{"compound": "tetragonal Ni₄ErAs₂", "space_group": "P4₂/mnm", "method": "r2SCAN meta-GGA", "reflectivity at 450 nm [%]": 44, "reflectivity at 550 nm [%]": 47, "reflectivity at 633 nm [%]": 53, "reflectivity at 650 nm [%]": 53}
{"compound": "Ta3RhIr2", "space_group": "P4/mmm", "method": "r2SCAN meta-GGA", "reflectivity at 450 nm [%]": 56, "reflectivity at 550 nm [%]": 52, "reflectivity at 633 nm [%]": 46, "reflectivity at 650 nm [%]": 44}
{"compound": "cubic Rh₃Cr", "space_group": "Pm3̄m", "method": "r2SCAN meta-GGA", "reflectivity at 450 nm [%]": 68, "reflectivity at 550 nm [%]": 72, "reflectivity at 633 nm [%]": 77, "reflectivity at 650 nm [%]": 77}
{"compound": "tetragonal SnCrRh₂", "space_group": "P4/mmm", "method": "r2SCAN meta-GGA", "reflectivity at 450 nm [%]": 49, "reflectivity at 550 nm [%]": 54, "reflectivity at 633 nm [%]": 57, "reflectivity at 650 nm [%]": 57}